Calculated properties

Y2S3 (C2/m) by r2SCAN → wavenumber of the lowest-lying optical phonon at the Brillouin zone centre (negative if imaginary) 86.10 1/cm
AlAs₃Ca₂Pt₇ (I-4m2) by r2SCAN → number of electrons in occupied 4p states per As atom 3.9, centroid of the occupied As 4p PDOS (EF = 0) -4.55 eV
amorphous Si63La37 oxynitride with 22% N by r²SCAN+rVV10 (remark: a learned potential made the glass) → k_min(300 K) in the Cahill-Pohl model 0.97 W m⁻¹ K⁻¹, Cahill–Pohl κ_min(T → ∞) 1.1 W m⁻¹ K⁻¹, vL 5.38 km s⁻¹, transverse sound velocity vt 2.98 km s⁻¹
Cr₄Fe₃MnZr₄ (Amm2) by r2SCAN → density of electronic states at εF 0.66 per eV per atom
C₁₄H₁₆Cl₂N₂O₆ (P-1) by r²SCAN+rVV10 shifted to the HSE06 gap → principal refractive index at 589 nm (22° from b) 1.54, refractive index at 589 nm in a direction 48° from the a axis 1.79, n (λ = 589 nm, E at 43° to c) 2.19
ordered AlSb₀.₇₅As₀.₂₅ (P-43m), (210) surface, top layer half a plane of SbAs, then Al, from the bulk band edges by r²SCAN+rVV10 → surface IP 5.35 eV
H₃LiO₂ (C2/m), -1.5% (001) biaxial strain by r²SCAN-L → electron effective mass 0.57 mₑ
In2Ga3P2Sb3 (Cm), neutral P vacancy (next to 3 Ga and 1 In), 30-atom cell by r2SCAN → mean radial displacement of the defect's first coordination shell (positive outward) -0.327 Å, max. displacement of host atoms 1.475 Å
Pm-3m NiAl(110) on Pm-3m Ti3AlN(110) by r²SCAN+rVV10 → work of interfacial separation 3.88 J/m², shortest distance across the interface 2.35 Å, work function of NiAl minus that of Ti₃AlN 1.45 eV
Ba₆Ga₂O (P2₁/c) by r2SCAN → second-order elastic constant C11 36.9 GPa, second-order elastic constant C12 12.2 GPa, second-order elastic constant C13 14.0 GPa, second-order elastic constant C22 24.6 GPa, second-order elastic constant C23 12.1 GPa, second-order elastic constant C33 31.2 GPa
S₃SrTe (Pna2₁) by r²SCAN+rVV10 → Bader volume averaged over Sr sites 19.4 Å³, Bader volume averaged over Te sites 21.4 Å³, Bader volume averaged over S sites 30.8 Å³
Cs2GeI2Br2 (I4/mmm) by r²SCAN+rVV10 → EFG tensor eigenvalue Vzz for Cs -2.89 ×10²¹ V/m², ηQ(Cs) 0.00, size of the Cs NMR quadrupolar coupling CQ 0.239 MHz, highest ν_NQR(Cs) 0.051 MHz, EFG tensor eigenvalue Vzz for Ge 3.63 ×10²¹ V/m², ηQ(Ge) 0.00